compound; space group; system; method; remark; result
CaLa₃Zn₂; P4/mmm, #123; -; r2SCAN; -; "CIE L* 82; colour parameter a* 2; CIELAB yellow-blue coordinate b* -2; chroma C* 2"
Cs₆GaSb₃; P2₁/m, #11; neutral gallium vacancy (V_Ga), at the Ga-rich extreme; r2SCAN+rVV10; ends as Sb on Ga's site beside a vacancy of Sb; formation enthalpy 1.89 eV
wurtzite AlN; -; interstitial chromium atom (Crᵢ); HSE06; -; luminescence band width at 300 K for capture of a hole by the defect with charge +1 0.61 eV
ordered ZnTe₀.₇₅Se₀.₂₅; P-43m, #215; zinc-site lithium (Li_Zn); derived from HSE06 and from a hydrogen-like model (on r2SCAN+rVV10's band mass); -; distance from the dopant's acceptor transition level to the nearer of the VBM and CBM 0.08 eV
Sr2Ir4InSb3; P-4m2; -; r2SCAN; -; "Vzz at the Sr nucleus 2.61 ×10²¹ V/m²; asymmetry parameter of the electric field gradient at Sr 0.26; absolute value of the nuclear quadrupole coupling constant of strontium 19.3 MHz; highest nuclear quadrupole resonance frequency of strontium 3.19 MHz; Vzz at the In nucleus -5.64 ×10²¹ V/m²; asymmetry parameter of the electric field gradient at In 0.00"
delafossite CuRhO₂; -; -; r2SCAN; -; "energy above the convex hull 0.0 meV atom⁻¹; E_coh 4.56 eV atom⁻¹; volumetric mass density 7.04 g cm⁻³"
Pt3SSe5; P31m; +0.5% uniaxial strain along [11-20]; CHGNet 0.3.0+D3(BJ) (machine-learned potential); doubtful: it relaxed to a cell whose proportions differ from the given one's by over 8%; "energy difference ΔE with respect to the unstrained lattice 0.067 meV atom⁻¹; tension-positive uniaxial stress 0.174 GPa"
full-Heusler Pd₂MnSn; -; -; r2SCAN; -; electronic density of states at the Fermi level N(EF) 0.38 per eV per atom
PbTaSe2; P-6m2; -; r2SCAN; -; density of states at the Fermi level with spin-orbit coupling 0.37 per eV per atom
ordered Si₀.₅Ge₀.₅S₁.₅Se₀.₅; P1, #1; -; LDA; doubtful: it includes the strain energy of another functional's geometry; energy relative to the composition-weighted average of Si₂S₃Se and Ge₂S₃Se in their Cm forms 5.664 meV atom⁻¹
TiSn(BO₃)₂; R-3, #148; -; r2SCAN; -; "shear modulus μ 54.3 GPa; Young's modulus (Y) 142 GPa; Poisson's ratio 0.30; volumetric mass density 4.24 g cm⁻³; hydrostatic bulk modulus 110 GPa; universal anisotropy 2.2"
BaSr(O2)2; C2/m; -; r2SCAN; -; "shear modulus μ 25.7 GPa; Young's modulus (Y) 66.9 GPa; Poisson's ratio 0.30; volumetric mass density 5.13 g cm⁻³; hydrostatic bulk modulus 41.6 GPa; universal anisotropy 4.8"
ordered TiSi₀.₅Ge₀.₅; P2/m, #10; -; PBEsol; -; softest optical mode frequency at q = 0 (negative if unstable) 101.1 cm-1
CuRh₅S₈; F-43m, #216; -; r2SCAN; -; "number of electrons in occupied 3d states per Cu atom 9.6; occupied Cu 3d band centre relative to EF -2.67 eV; number of electrons in occupied 4d states per Rh atom 7.8; occupied Rh 4d band centre relative to EF -3.01 eV; number of electrons in occupied 3p states per S atom 4.4; occupied S 3p band centre relative to EF -4.35 eV"
Cr₂B; Fddd, #70; ε_[100] = +4.5%, uniaxial; r2SCAN; doubtful: the average over energy may be far from the value at the Fermi level itself, and can even change the other way; electronic DOS in a window of about ±0.4 eV centered on the Fermi energy 0.766 states/eV per atom
Sr₃CrAs₃; Cmce, #64; -; r2SCAN+rVV10; -; "absolute difference between majority- and minority-spin VBM energies 0.64 eV; CBM offset between the two spin channels 0.83 eV"